DFT results

Within r2SCAN+rVV10, KDyS2 [R-3m] (at 300 K) is found to have a phonon thermal conductivity in the a direction inside one 100 nm grain of 4.6 W/mK, a lattice thermal conductivity κ_L of an individual 100 nm crystallite along the b axis of 4.6 W/mK and a lattice thermal conductivity along the c axis within a single 100 nm grain of 1.7 W/mK.

Within DFT-r2SCAN, RbAlSiO4 [Pna21] (at 300 K) is found to have a lattice thermal conductivity κ_L of an individual 100 nm crystallite along the b axis of 1.8 W/mK.

Within DFT-r2SCAN, Y4GeO8 [Pnma, No. 62] (evaluated at temperature T = 600 K) is found to have a phonon thermal conductivity in the a direction inside one 100 nm grain of 1.4 W/mK, a lattice thermal conductivity κ_L of an individual 100 nm crystallite along the b axis of 2.1 W/mK and a lattice thermal conductivity along the c axis within a single 100 nm grain of 2.0 W/mK.

Within DFT-r2SCAN, SrPtO3 [Cmcm] (at 300 K) is found to have a phonon thermal conductivity in the a direction inside one 100 nm grain of 31 W/mK, a lattice thermal conductivity κ_L of an individual 100 nm crystallite along the b axis of 6.7 W/mK and a lattice thermal conductivity along the c axis within a single 100 nm grain of 13 W/mK.

Within DFT-r2SCAN, La3AgGeS7 [P6_3, No. 173] (evaluated at temperature T = 600 K) is found to have a phonon thermal conductivity in the a direction inside one 100 nm grain of 0.73 W/mK, a lattice thermal conductivity κ_L of an individual 100 nm crystallite along the b axis of 0.73 W/mK and a lattice thermal conductivity along the c axis within a single 100 nm grain of 1.4 W/mK.

Within r2SCAN+U, MnHfO3 [R-3, No. 148] (evaluated at temperature T = 600 K) is found to have a phonon thermal conductivity in the a direction inside one 100 nm grain of 2.5 W/mK, a lattice thermal conductivity κ_L of an individual 100 nm crystallite along the b axis of 2.5 W/mK and a lattice thermal conductivity along the c axis within a single 100 nm grain of 2.0 W/mK.

Sr2Cu2ZrSe5 [C2/m, No. 12] (evaluated at temperature T = 300 K) was studied in DFT-r2SCAN, where its phonon thermal conductivity in the a direction inside one 100 nm grain equals 0.68 W/mK, its lattice thermal conductivity κ_L of an individual 100 nm crystallite along the b axis equals 1.7 W/mK and its lattice thermal conductivity along the c axis within a single 100 nm grain equals 0.54 W/mK.

AuSiAs [C2, No. 5] (evaluated at temperature T = 300 K) was studied in DFT-r2SCAN, where its phonon thermal conductivity in the a direction inside one 100 nm grain equals 7.1 W/mK, its lattice thermal conductivity κ_L of an individual 100 nm crystallite along the b axis equals 11 W/mK and its lattice thermal conductivity along the c axis within a single 100 nm grain equals 12 W/mK.